Simulation summary

compound  space group  theory  result
Ag3AlGa2O6  C2/m, No. 12  r²SCAN  unit-cell volume 279.5 Å³; number of atoms in the cell 24; volume per atom 11.64 Å³
Cu2Cd(SeO3)2Cl2  C2/c, No. 15  r2SCAN+U  unit cell volume 803.9 Å³; number of formula units Z 4; volume per atom 15.46 Å³
InAl5N5Sb  P3m1  rVV10  cell volume V (12 atoms) 172.2 Å³
AuSn4  I4_1/a, No. 88  r²SCAN  cell volume (20 atoms) 523.8 Å³; volume per atom 26.19 Å³
CdHg4Zn3Te8  P3m1, No. 156  LDA  unit cell volume 502.4 Å³; number of atoms in the cell 16; volume per atom 31.40 Å³
Li18Cd11Sn9SbHS39  P1, No. 1  r²SCAN  cell volume V 1826 Å³; number of atoms in the cell 79
Gd3Pd5Ga  Imma, No. 74  PBE+U  unit cell volume 727.2 Å³; number of formula units Z 4
Ta4RhNi  I422, No. 97  LDA  unit cell volume 186.9 Å³; number of formula units Z 2; volume per atom 15.57 Å³
FeCoPd4Cu10  C2/m  r²SCAN  cell volume V 404.1 Å³; number of atoms in the cell 32
In4SnC2S  P-6m2  GGA-PBEsol  conventional cell volume (8 atoms) 144.1 Å³; volume per atom 18.01 Å³
AlIn3AsSb3  Cm, No. 8  r²SCAN  conventional cell volume 509.4 Å³; number of formula units Z 2
SnHg4Se5  I-4  HSE  cell volume 621.6 Å³; number of formula units Z 2
Sc6SnGeN  F-43m, No. 216  MS-B86bl  volume of the unit cell (36 atoms) 709.0 Å³
SrSbO2Cl  Cmcm, No. 63  r2SCAN+rVV10  cell volume V (Z = 4) 368.2 Å³; volume per atom 18.41 Å³
ordered Hf0.375Zr0.625Si  Pm, No. 6  PET-MAD-S 1.6 (machine-learned potential)  unit-cell volume (16 atoms) 278.6 Å³; volume per atom 17.41 Å³
Rb2NiCl6  Fm-3m, No. 225  GGA-PBE  conventional cell volume 1021 Å³; number of atoms in the cell 36